SrAs2 (space group P21/m); r²SCAN+rVV10; cell volume V 152.9 Å³; number of atoms in the cell 6
pseudo-hollandite RbCr5Se8; DFT (r2SCAN); cell volume V (28 atoms) 617.7 Å³; volume per atom 22.06 Å³
Rb2ZnO2 (space group I4/mmm, tetragonal); SevenNet-0 (machine-learned potential); cell volume V (Z = 2) 246.2 Å³
Sc3MgRu4 (space group Im-3m, cubic); DFT (r2SCAN); cell volume V 255.4 Å³; number of atoms in the cell 16
AlVC2 (space group P3m1, trigonal); DFT (PBE); cell volume V 91.22 Å³; number of formula units Z 2
Hf6CN3 (space group Pm, monoclinic); DFT (PBEsol); cell volume V (10 atoms) 137.6 Å³
CaScSb2 (space group I4/mmm, tetragonal); PET-OMAD-S (machine-learned potential); cell volume V (16 atoms) 430.3 Å³; volume per atom 26.89 Å³
AlB3P4 (space group P-43m, cubic); PET-OMAD-S+D3(BJ) (machine-learned potential); cell volume V 107.0 Å³; number of formula units Z 1